Task: estimate the r²SCAN with independent particles and HSE06's gap, at long wavelengths result for monoclinic InGa$_{2}$AlO$_{6}$ (C2/c, no. 15).
Answer: long-wavelength birefringence in the independent-particle approximation 0.045 and independent-particle refractive index in the long-wavelength limit 1.84

Task: estimate the r²SCAN with independent particles and HSE06's gap, at long wavelengths result for beta-NaFeO2-type lithium gallium disulfide.
Answer: long-wavelength birefringence in the independent-particle approximation 0.016 and independent-particle refractive index in the long-wavelength limit 2.15